| Compound | Space group | Functional | Electron effective mass [m_e] |
|---|---|---|---|
| monoclinic Na₂CdPaSe₄ | P2/m | r2SCAN+rVV10 | 23.00 |